Computed values

Compound	Symmetry	Functional	Remark	Result
intermetallic NbRh	Pmma	r²SCAN+SOC	-	unit cell volume (12 atoms) 187.8 Å³
intermetallic Ru5PdGa6	Immm	r2SCAN	-	unit cell volume 325.9 Å³; number of atoms in the cell 24; volume per atom 13.58 Å³
KRbSn2I6	P4/mmm	PET-OMat-S (machine-learned potential)	-	unit cell volume 492.5 Å³; number of formula units Z 1
YGaAl2N4	P3m1	MACE-MPA-0 (machine-learned potential)	-	unit cell volume (8 atoms) 101.5 Å³
sodium rhodium fluoride NaRhF6	R-3	PBEsol	doubtful: the cell may not be fully relaxed	unit cell volume (hexagonal axes, 24 atoms) 353.2 Å³
SnSi5Ge6	Cm	PET-OMAD-S (machine-learned potential)	-	unit cell volume (Z = 2) 534.6 Å³
strontium scandium silver telluride Sr2ScAgTe4	P2/m	optB88-vdW	-	unit cell volume 254.9 Å³; number of formula units Z 1
BaHo2O4	Pnma	r2SCAN	-	unit cell volume 428.7 Å³; number of atoms in the cell 28
intermetallic Ta6Mo2W3Co	Immm	PBEsol	-	unit cell volume 385.3 Å³; number of atoms in the cell 24
Eu2LuBe2Si4	Amm2	r2SCAN	-	unit cell volume (Z = 2) 336.6 Å³
double perovskite barium dysprosium niobate	-	r2SCAN	-	unit cell volume 606.0 Å³; number of formula units Z 4
rubidium iridium oxide Rb3IrO4	I4/mmm	r2SCAN	-	unit cell volume 319.8 Å³; number of atoms in the cell 16
RbZr2Au3Ga3	P-6m2	r²SCAN+rVV10	-	unit cell volume 197.5 Å³; number of formula units Z 1; volume per atom 21.95 Å³
BaSn2SeI4	I4/mcm	r²SCAN+rVV10	-	unit cell volume 1119 Å³; number of atoms in the cell 32
chalcopyrite copper indium telluride	-	HSE06	-	unit cell volume (Z = 4) 489.3 Å³
Cu2CdSiSe4	P-42m	r²SCAN+rVV10	-	unit cell volume (Z = 1) 177.5 Å³; volume per atom 22.19 Å³